compound  symmetry  functional  per-atom electron population of the occupied Ga(4p) states  centroid of the occupied Ga 4p PDOS (E_F = 0) [eV]
Ga12Zn2Ag5  No. 12  r²SCAN  2.1  -3.79